We ran PBEsol on Zr2Cu2GeSiSb2 (P-4m2) and found that its unit-cell volume (8 atoms) is 143.3 Å³ and its volume per atom is 17.91 Å³.

We ran MACE-MPA-0 (machine-learned potential) on Mn2NiIn3 (P4/mmm) and found that its unit-cell volume (Z = 1) is 103.0 Å³ and its volume per atom is 17.17 Å³.